SnVS$_4$ [P2/m] / LDA (remark: another spin order may be lower) / net moment per formula unit: 0.52 μB
TlEr2TaW2O12 [C2/c] / PBE0 (remark: 4f moments left out) / net moment per formula unit: 0.00 μB
MnAg$_2$SeO$_6$ [R3] / PBE0-1/3 (remark: another spin order may be lower) / net moment per formula unit: 3.0 μB
V$_2$NbS$_6$ [R$\bar{3}$] / HSEsol (remark: another spin order may be lower) / net moment per formula unit: 2.99 μB
RbP$_2$N$_3$S [P2$_1$] / r2SCAN+rVV10 / net moment per formula unit: 0.00 μB
AlCuAuMn [F$\bar{4}$3m] / LDA / net moment per formula unit: 3.59 μB
Co$_8$Mn$_5$Ge$_3$ [R$\bar{3}$m] / r2SCAN / net moment per formula unit: 23.07 μB
FeSrCO$_2$ [P4/mmm] / PW91+U (remark: another spin order may be lower) / net moment per formula unit: 2.07 μB
Zr$_2$HfN [Cmc2$_1$] / r2SCAN / net moment per formula unit: 0.00 μB
CoH$_6$C$_4$O$_6$ [P2$_1$/c] / r2SCAN+rVV10 / net moment per formula unit: 0.00 μB
cubic SnCsCl$_3$ / r2SCAN / net moment per formula unit: 0.00 μB
Pd$_3$Te [I$\bar{4}$] / r2SCAN / net moment per formula unit: 0.00 μB
HfOF$_2$ [P2$_1$/c] / PBE / net moment per formula unit: 0.00 μB
WSc$_2$O$_5$ [C2/c] / r2SCAN+U / net moment per formula unit: 2.0 μB
VMgCuCaSe$_4$ [R3m] / r2SCAN (remark: the magnetic order is undecided) / net moment per formula unit: 2.12 μB
Ca$_4$P$_2$I [R$\bar{3}$m] / r2SCAN / net moment per formula unit: 0.00 μB
WNF [P21/c] / r2SCAN+rVV10 / net moment per formula unit: 0.00 μB
CdPt$_2$Fe [P4/mmm] / LDA (VWN) (remark: other calculations of this phase find no net moment) / net moment per formula unit: 3.52 μB
BiOF [Pbcm] / r2SCAN+D4 / net moment per formula unit: 0.00 μB
Ga$_2$VF$_4$ [I4/mmm] / r2SCAN (remark: another spin order may be lower) / net moment per formula unit: 2.13 μB
GaHgCuTe$_3$ [Cm] / r2SCAN / net moment per formula unit: 0.00 μB
Ti$_2$MnO$_5$ [Cmcm] / r2SCAN+U / net moment per formula unit: 0.00 μB
Sn$_2$Mn$_4$La [I4/mcm] / PBE (remark: another spin order may be lower) / net moment per formula unit: 6.78 μB
Ir$_3$Mn [P6$_3$/mmc] / r2SCAN / net moment per formula unit: 0.00 μB